Calculations on CaTe2Br (Cmcm) with DFT (LDA) yield a magnetic moment per atom of 0.00 μ_B/atom.